BeCdSSe (P3m1); MACE-MPA-0 (machine-learned potential); cell volume (Z = 1) 85.87 Å³; volume per atom 21.47 Å³
CuFeCrO₄ (Imma); r2SCAN+U; unit cell volume (28 atoms) 290.4 Å³
MgRh₂Pb₂ (P3̄m1); r2SCAN; volume of the unit cell (5 atoms) 101.2 Å³
InGaSe₂ (P6₃mc); optB88-vdW; unit-cell volume 226.2 Å³; number of formula units Z 2
CaCuI (P3̄m1); r2SCAN; unit cell volume 180.4 Å³; number of formula units Z 2
LiCaP (P6₃mc); r2SCAN; unit cell volume 455.0 Å³; number of atoms in the cell 24
Sb₂B₄O₅F₈ (P1); r2SCAN+rVV10; cell volume V (Z = 1) 233.9 Å³
CoRuCu10 (Cm); PBEsol; volume of the conventional unit cell (24 atoms) 275.6 Å³